Calculated properties

With r2SCAN, we obtain for cubic La₇Sn [Fm3̄m, no. 225] a unit cell volume of 1084 Å³ and a number of atoms in the cell of 32.